Calculated properties

crystal & symmetry & functional & cell volume V [Å³] & number of formula units Z \\
\hline
MgCd$_{2}$ZnO$_{4}$ & Imma & r²SCAN & 360.3 & 4 \\